Ge2IrZr6 (P-62m); r²SCAN; nearest-neighbour bond length d(Zr–Ir) 2.67 Å; nearest-neighbour bond length d(Zr–Ge) 2.87 Å
AsO4Ru (I41md); r²SCAN; nearest-neighbour bond length d(As–O) 1.85 Å; nearest-neighbour bond length d(Ru–O) 1.96 Å
AlLa2Si3Zn4 (P-4m2); r²SCAN; nearest-neighbour bond length d(Zn–Si) 2.42 Å; nearest-neighbour bond length d(Zn–Al) 2.54 Å; nearest-neighbour bond length d(La–Si) 3.25 Å
Mg5Pd6Pt (Immm); r²SCAN; nearest-neighbour bond length d(Mg–Pd) 2.65 Å; nearest-neighbour bond length d(Pd–Pt) 2.80 Å